Task: estimate the r2SCAN result for TiBiSe2 (P-6m2).
Answer: volume of the unit cell 98.64 Å³ and number of atoms in the cell 4

Task: estimate the GFN1-xTB (tight binding) result for 4H-elemental silver.
Answer: volume of the unit cell (4 atoms) 75.71 Å³

Task: estimate the MACE-MPA-0 (machine-learned potential) result for the Li-Rh-Zn-Pb compound Li4Rh2ZnPb (R3m).
Answer: volume of the unit cell (hexagonal axes, Z = 3) 363.7 Å³ and volume per atom 15.15 Å³

Q: What does PBEsol give for Mo3C2 (molybdenum carbide) (Cmcm)?
A: The volume of the unit cell is 222.3 Å³ and the number of formula units Z is 4.

Q: What does BEEF-vdW give for Fr3CsPt2H4 (francium cesium platinum hydride) (Amm2)?
A: The volume of the unit cell (Z = 2) is 592.2 Å³.

Task: estimate the r2SCAN+rVV10 result for the La-In-Bi compound LaIn2Bi (P4/mmm).
Answer: volume of the unit cell 112.6 Å³ and number of atoms in the cell 4

Q: What does PBEsol give for CoNiSi2 (cobalt nickel silicide) (P4/mmm)?
A: The volume of the unit cell is 42.58 Å³ and the number of formula units Z is 1.

Q: What does LDA give for Li2BiNbO6 (lithium bismuth niobium oxide) (P4/m)?
A: The volume of the unit cell (10 atoms) is 116.9 Å³.

Task: estimate the rev-vdW-DF2 result for Sc4S2TeSeCl4 (Cm).
Answer: volume of the unit cell (24 atoms) 593.1 Å³

Q: What does r2SCAN+U give for CaNiO3 (calcium nickel oxide) (R-3)?
A: The volume of the unit cell (hexagonal axes) is 335.1 Å³ and the number of atoms in the cell is 30.

Task: estimate the r2SCAN+rVV10 result for MnFeF4 (manganese iron fluoride) (I4_1md).
Answer: volume of the unit cell (Z = 4) 296.6 Å³ and volume per atom 12.36 Å³

Task: estimate the r2SCAN+D4 result for CO2 (P42/mnm).
Answer: volume of the unit cell (6 atoms) 81.30 Å³

Task: estimate the PET-MAD-S 1.6 (machine-learned potential) result for the Hf-Pd-Cu compound HfPd2Cu (P4/mmm).
Answer: volume of the unit cell 62.84 Å³ and number of formula units Z 1

Task: estimate the PET-OMAD-S (machine-learned potential) result for Ba2LaNbO6 (barium lanthanum niobium oxide) (C2/m).
Answer: volume of the unit cell (Z = 2) 321.7 Å³

Task: estimate the r2SCAN+rVV10 result for AgGa5Te8 (silver gallium telluride) (P-42m).
Answer: volume of the unit cell 429.5 Å³ and number of atoms in the cell 14

Q: What does r2SCAN+SOC give for Mo2GaC MAX phase (P63/mmc)?
A: The volume of the unit cell is 105.9 Å³, the number of atoms in the cell is 8 and the volume per atom is 13.24 Å³.

Task: estimate the SevenNet-0 (machine-learned potential) result for rubidium cadmium bromide (P6_3/mmc).
Answer: volume of the unit cell (Z = 2) 355.0 Å³

Q: What does PBEsol give for ScPt7 (Fm-3m)?
A: The volume of the unit cell is 487.9 Å³ and the number of formula units Z is 4.

Task: estimate the PBEsol result for the Mg-Y-Ag compound Mg2YAg (F-43m).
Answer: volume of the unit cell (16 atoms) 345.6 Å³

Q: What does r2SCAN give for the Co-Hf-In compound Co2HfIn (Fm-3m)?
A: The volume of the unit cell is 244.2 Å³ and the number of formula units Z is 4.

Task: estimate the r2SCAN+D3(BJ) result for C7H6P2 (P2_1).
Answer: volume of the unit cell (Z = 2) 350.4 Å³ and volume per atom 11.68 Å³

Q: What does PBEsol give for ZrTiO4 (R-3m)?
A: The volume of the unit cell (hexagonal axes, 18 atoms) is 179.8 Å³.

Q: What does BLYP give for gadolinium dicarbide (I4/mmm)?
A: The volume of the unit cell (Z = 2) is 92.34 Å³.

Q: What does PBEsol give for BeZnTe2 (beryllium zinc telluride) (Cm)?
A: The volume of the unit cell (8 atoms) is 200.0 Å³.

Task: estimate the r2SCAN+rVV10 result for Cs2NiO3 (C2/m).
Answer: volume of the unit cell 508.6 Å³, number of formula units Z 4 and volume per atom 21.19 Å³

Task: estimate the r2SCAN result for olivine FePO4 (Pnma) (remark: not the ground state).
Answer: volume of the unit cell 264.4 Å³, number of atoms in the cell 24 and volume per atom 11.02 Å³

Q: What does PBEsol give for V3WC2N2 (P-6m2)?
A: The volume of the unit cell is 73.83 Å³ and the number of formula units Z is 1.

Task: estimate the PBE result for the Mg-Pr compound Mg3Pr (Fm-3m) (remark: not the ground state).
Answer: volume of the unit cell (16 atoms) 406.3 Å³

Q: What does PBE give for the Be-Cu-Mg compound Be4CuMg (F-43m)?
A: The volume of the unit cell (Z = 4) is 244.4 Å³.

Q: What does HSE06 give for Ruddlesden-Popper Ba2SnO4 (I4/mmm)?
A: The volume of the unit cell (14 atoms) is 228.7 Å³ and the volume per atom is 16.33 Å³.

Q: What does MS2 give for KLaTi2O6 (I-42m)?
A: The volume of the unit cell (20 atoms) is 238.2 Å³ and the volume per atom is 11.91 Å³.

Task: estimate the optB86b-vdW result for the Ta-Rh-Zn compound TaRh2Zn (Pmmm).
Answer: volume of the unit cell 58.65 Å³ and number of formula units Z 1